formula & symmetry & theory & D(E_F) [per eV per atom] \\
\hline
Y2CoRhGa & Imm2 & r²SCAN & 0.55 \\
Ba6Tl5 & Immm, orthorhombic & r²SCAN & 0.43 \\
Zr2RhGe & Pmc2_1, orthorhombic & r²SCAN & 0.81 \\
Sr2Ir3PtGe4 & P-4m2, tetragonal & r²SCAN & 0.57 \\
Y5MgAu4 & P4/mmm & r²SCAN & 0.62 \\
Cu6FeTiSe8 & P-42m, tetragonal & r²SCAN & 0.44 \\
LaAu12Al6 & R-3m, rhombohedral & r²SCAN & 0.24 \\
VNi3Pt12 & P4/mmm, tetragonal & r²SCAN & 1.16 \\
Ca2Au3ZnSn4 & P-4m2, tetragonal & r²SCAN & 0.28 \\
Mg5NiAg6 & Immm, orthorhombic & r²SCAN & 0.39 \\
YAgGa2 & Cmcm & r²SCAN & 0.36 \\
Rh5Pd & Cmmm & r²SCAN & 1.45 \\